DFT results

AlBN2 [Amm2] / rVV10 / unit-cell volume: 275.1 Å³ / number of formula units Z: 6
Rb₂LiGaCl₆ [P3̄m1] / r²SCAN+rVV10 / unit-cell volume (Z = 1): 246.5 Å³ / volume per atom: 24.65 Å³
BeGeAs₂ [I4̄2d] / r²SCAN+rVV10 / unit-cell volume: 313.4 Å³ / number of formula units Z: 4
Zn₄Te₃O [P4̄3m] / HSE / unit-cell volume (8 atoms): 189.9 Å³
AgBrF₄ [I4/mcm] / r²SCAN / unit-cell volume (24 atoms): 363.6 Å³
Sr₂₃InW₇ReN₃₂ [Cm] / r²SCANh / unit-cell volume (128 atoms): 2464 Å³
CsFe₄O₅F [C2/m] / PBE+U / unit-cell volume: 286.0 Å³ / number of formula units Z: 2 / volume per atom: 13.00 Å³
InB₃Al₄N₈ [R3m] / r²SCAN / unit-cell volume (hexagonal axes, 48 atoms): 447.4 Å³
cubic InN / SCAN+rVV10 / unit-cell volume: 124.1 Å³ / number of atoms in the cell: 8
Cs₆Si₂OS₆ [P2₁/c] / r²SCAN+rVV10 / unit-cell volume: 957.9 Å³ / number of atoms in the cell: 30
CaB₈O₇N₄ [P1] / r²SCAN / unit-cell volume (20 atoms): 199.6 Å³ / volume per atom: 9.980 Å³
Mg3Ni3As4 [P-43m] / PET-OMat-S (machine-learned potential) / unit-cell volume: 187.0 Å³ / number of atoms in the cell: 10 / volume per atom: 18.70 Å³
Y₂SbO₅ [I4mm] / r²SCAN+rVV10 / unit-cell volume: 232.3 Å³ / number of atoms in the cell: 16
HgAlGaTe₂Se₂ [P1] / HSE / unit-cell volume (7 atoms): 207.2 Å³
GeSi₉ [I4̄] / r²SCAN / unit-cell volume: 406.9 Å³ / number of formula units Z: 2
InBr [Pm3̄m] / GGA-PBE / unit-cell volume: 63.86 Å³ / number of formula units Z: 1